DFT results

Crystal  Symmetry  Functional  Result
ZrRu₂Sb  #123  DFT (r2SCAN)  cell volume 67.31 Å³; number of atoms in the cell 4
Zr₆N₂O  #162  DFT (LDA)  cell volume 140.0 Å³; number of formula units Z 1
Cs₂AgInCl₆ double perovskite  -  RPBE  cell volume (40 atoms) 1283 Å³
NbGa2  P6/mmm  DFT-PBE  cell volume 48.76 Å³; number of atoms in the cell 3
Pb₄SSe₃  #74  DFT-PBEsol  cell volume 884.5 Å³; number of formula units Z 4
Y₂MnRu₃Si₄  #21  DFT (r2SCAN)  cell volume (20 atoms) 329.8 Å³; volume per atom 16.49 Å³
Suzuki-type Na₆FeCl₈  -  r²SCAN+rVV10  cell volume (60 atoms) 1346 Å³
ScGaN₂  #12  DFT-PBEsol  cell volume (16 atoms) 165.7 Å³
NaInSe2  P-3m1  SevenNet-0 (machine-learned potential)  cell volume (Z = 1) 101.1 Å³; volume per atom 25.28 Å³
LaMg₂MnH₈  #164  DFT (r2SCAN)  cell volume (Z = 1) 110.4 Å³
Cu3GeO4  Cm  rev-vdW-DF2  cell volume 178.6 Å³; number of formula units Z 2
HfTi₃CN  #38  vdW-DF  cell volume (Z = 2) 168.2 Å³